{"formula": "PdSe", "sg": "P63/mmc", "case": "(10-11) surface", "xc": "r²SCAN", "work function Φ [eV]": 5.29}